DFT results

Sr3Se2S in P-3m1 was studied in r2SCAN+rVV10, where its isochoric molar heat capacity at 50 K equals 55.8 J/(mol K), its isochoric molar heat capacity at 100 K equals 109.8 J/(mol K), its isochoric molar heat capacity at 200 K equals 137.4 J/(mol K), its isochoric molar heat capacity at 298 K equals 144.0 J/(mol K), its isochoric molar heat capacity at 600 K equals 148.2 J/(mol K) and its isochoric molar heat capacity at 1000 K equals 149.4 J/(mol K).
Within DFT-r2SCAN, BaMgIrGa2 in P4/mmm is found to have a ΔE_hull of 1 meV per atom, an E_coh per atom of 3.86 eV/atom, a DOS at the Fermi level of 0.46 per eV per atom, a bare Sommerfeld coefficient of 5.35 mJ/(mol K²), a D_calc of 6.92 g/cm³ and a ΔEf with SOC of -0.542 eV/atom.
Within PBEsol+DMFT, Mo4GaTe4Se4 in F-43m is found to have a γ of 56.50 mJ/(mol K²).
Within DFT-r2SCAN, CoZnGe in P4/nmm is found to have a ΔE_hull of 37 meV per atom, an E_coh per atom of 3.40 eV/atom, a DOS at the Fermi level of 0.43 per eV per atom, a bare Sommerfeld coefficient of 3.06 mJ/(mol K²) and a D_calc of 7.96 g/cm³.
Cr4AlB6 in Cmmm was studied in DFT-r2SCAN, where its isochoric molar heat capacity at 50 K equals 6 J/(mol K), its isochoric molar heat capacity at 100 K equals 44 J/(mol K), its isochoric molar heat capacity at 200 K equals 124 J/(mol K), its isochoric molar heat capacity at 298 K equals 177 J/(mol K), its isochoric molar heat capacity at 600 K equals 241 J/(mol K) and its isochoric molar heat capacity at 1000 K equals 261 J/(mol K).
Within DFT-r2SCAN, Ca2Pt3ZnGe4 in P-4m2 is found to have a ΔE_hull of 26 meV per atom, an E_coh per atom of 4.55 eV/atom, a DOS at the Fermi level of 0.39 per eV per atom, a bare Sommerfeld coefficient of 9.2 mJ/(mol K²), a D_calc of 9.02 g/cm³ and a ΔEf with SOC of -0.723 eV/atom.
Within DFT-PBEsol, Mg4Ag3PtSb4 in P-43m is found to have an average linear thermal expansion coefficient at 300 K of 14.56 10⁻⁶/K, an overall Grueneisen parameter (T = 300 K) of 1.785, an isobaric heat capacity at 300 K of 294.7 J/(mol K) and an entropy (298.15 K) of 453.0 J/(mol K).
Fe2InB2 in Cmmm was studied in PBEsol+DMFT, where its γ equals 25.880 mJ/(mol K²).
Nb4GaC2 in R-3m (-1% uniaxial strain along [11-20]) was studied in PBEsol+DMFT, where its γ equals 8.239 mJ/(mol K²).
Pd3Bi2Se2 in I213 was studied in DFT-r2SCAN, where its ΔE_hull equals 4 meV per atom, its E_coh per atom equals 3.50 eV/atom, its DOS at the Fermi level equals 0.25 per eV per atom, its bare Sommerfeld coefficient equals 4.13 mJ/(mol K²), its D_calc equals 9.62 g/cm³ and its ΔEf with SOC equals -0.338 eV/atom.
IrB3 in P-6m2 was studied in DFT-r2SCAN, where its ΔE_hull equals 132 meV per atom, its E_coh per atom equals 6.43 eV/atom, its DOS at the Fermi level equals 0.36 per eV per atom, its bare Sommerfeld coefficient equals 3.40 mJ/(mol K²), its D_calc equals 10.97 g/cm³ and its ΔEf with SOC equals 0.004 eV/atom.
Sn7C in P-43m was studied in DFT-r2SCAN, where its isobaric heat capacity at 300 K equals 189.12 J/(mol K) and its entropy (298.15 K) equals 318.48 J/(mol K).
YZr2N3 in I4/mmm was studied in PET-MAD corrected by r2SCAN, by thermodynamic integration, where its ΔH_fus (DFT-corrected potential) equals 285.0 kJ/mol, its ΔV_fus/V (interatomic potential with DFT correction) equals 22.2 % and its melting point equals 2945 K.
Within PBEsol+DMFT, ScRuCuSn in F-43m (on the lattice of ScCoCuSn) is found to have a γ of 6.968 mJ/(mol K²).
Within DFT-r2SCAN, Sc6Co2Sb in Immm is found to have a ΔE_hull of 46 meV per atom, an E_coh per atom of 4.41 eV/atom, a DOS at the Fermi level of 0.62 per eV per atom, a bare Sommerfeld coefficient of 13.23 mJ/(mol K²), a D_calc of 4.65 g/cm³ and a ΔEf with SOC of -0.388 eV/atom.
Y2FeNiSi4 in Amm2 was studied in DFT-r2SCAN, where its ΔE_hull equals 51 meV per atom, its E_coh per atom equals 5.23 eV/atom, its DOS at the Fermi level equals 0.42 per eV per atom, its bare Sommerfeld coefficient equals 7.84 mJ/(mol K²) and its D_calc equals 5.12 g/cm³.
Within DFT-r2SCAN, La4Pt2O in I4/mmm is found to have a ΔE_hull of 70 meV per atom, an E_coh per atom of 5.85 eV/atom, a DOS at the Fermi level of 0.69 per eV per atom, a bare Sommerfeld coefficient of 11.34 mJ/(mol K²), a D_calc of 8.82 g/cm³ and a ΔEf with SOC of -1.563 eV/atom.
Within DFT-r2SCAN, Hf2NbAl in P4/mmm is found to have a ΔE_hull of 58 meV per atom, an E_coh per atom of 5.90 eV/atom, a DOS at the Fermi level of 0.90 per eV per atom, a bare Sommerfeld coefficient of 8.48 mJ/(mol K²), a D_calc of 10.17 g/cm³ and a ΔEf with SOC of -0.216 eV/atom.
Within r2SCAN+rVV10, Ga2SiTe in I-42d is found to have an isochoric molar heat capacity at 50 K of 32.0 J/(mol K), an isochoric molar heat capacity at 100 K of 60.0 J/(mol K), an isochoric molar heat capacity at 200 K of 83.6 J/(mol K), an isochoric molar heat capacity at 298 K of 91.6 J/(mol K), an isochoric molar heat capacity at 600 K of 97.6 J/(mol K) and an isochoric molar heat capacity at 1000 K of 98.8 J/(mol K).
Within PBEsol+DMFT, Sc3FeGa3Sn2 in P-62m is found to have a γ of 6.984 mJ/(mol K²).
LaYRhCu in Amm2 was studied in DFT-r2SCAN, where its ΔE_hull equals 28 meV per atom, its E_coh per atom equals 4.87 eV/atom, its DOS at the Fermi level equals 0.80 per eV per atom, its bare Sommerfeld coefficient equals 7.52 mJ/(mol K²) and its D_calc equals 7.17 g/cm³.
Within DFT-r2SCAN, Mg3Al2 in P4132 is found to have a ΔE_hull of 0.0 meV per atom, an E_coh per atom of 2.48 eV/atom, a DOS at the Fermi level of 0.33 per eV per atom, a bare Sommerfeld coefficient of 3.90 mJ/(mol K²) and a D_calc of 2.14 g/cm³.
LaScZn2Al2 in P-3m1 was studied in DFT-r2SCAN, where its ΔE_hull equals 0.0 meV per atom, its E_coh per atom equals 3.51 eV/atom, its DOS at the Fermi level equals 0.53 per eV per atom, its bare Sommerfeld coefficient equals 7.50 mJ/(mol K²) and its D_calc equals 4.90 g/cm³.
Ag3NpI2Br6 in C2/m was studied in r2SCAN+rVV10, where its ΔE_hull equals 26 meV per atom, its E_coh per atom equals 3.03 eV/atom, its DOS at the Fermi level equals 0.43 per eV per atom, its bare Sommerfeld coefficient equals 12.2 mJ/(mol K²), its D_calc equals 5.86 g/cm³ and its ΔEf with SOC equals -0.850 eV/atom.